First-principles data

Ag4AuCuSn4 in Pm (-1% biaxial strain in the (001) plane) was studied in GGA-PBEsol, where its E_strain equals 0.813 meV/atom and its ⟨σ_∥⟩ (tension positive) equals -0.456 GPa. AuPt2Sb4YZr2 in Cc was studied in r²SCAN, where its mass per unit volume equals 10.11 g/cm^3, its signed distance to the hull of all other phases (positive above) equals 84 meV/atom and its cohesive energy (E_coh) equals 4.92 eV atom⁻¹. Within r²SCAN, CrTa12 in R-3m is found to have a plasma frequency of 2.38 eV, an rms band velocity at the Fermi level of 2.61 ×10⁵ m/s, a figure of merit ρ_0λ of 25.4 ×10⁻¹⁶ Ω m², a min. plasma freq. of 2.07 eV, a max. plasma freq. of 2.52 eV and a ρλ product along the best axis of 25.0 ×10⁻¹⁶ Ω m². RuY2 in I4/mcm was studied in r²SCAN, where its bulk resistivity times mean free path along the axis where the product is largest equals 21.1 ×10⁻¹⁶ Ω m². Within r²SCAN, Pd4S in P-421c (at 300 K) is found to have a median MFP of heat-carrying phonons of 4.0 nm, a median velocity of the phonons responsible for heat conduction of 1.7 km s⁻¹ and a median lifetime of the phonons responsible for heat conduction of 2.2 ps. Within r2SCAN+rVV10 with HSE06 band edges, a cubic Ir(110)/monoclinic SrNb2O6(010) Schottky contact (remark: this method failed a lab check: a barrier's change between two metals on one substrate) is found to have a Schottky barrier Φ_n of 0.876 eV and a Schottky barrier Φ_p of 3.63 eV. The (100) surface of Au4IrZn5 in P4/mmm (terminated by IrAu3 (out of IrAu4), with 5 Zn beneath) was studied in r²SCAN, where its work function φ equals 4.88 eV. AgCdO8S2 in C2/m was studied in r²SCAN, where its E_hull equals 12 meV/atom, its cohesive energy (E_coh) equals 3.98 eV atom⁻¹ and its mass per unit volume equals 4.29 g/cm^3.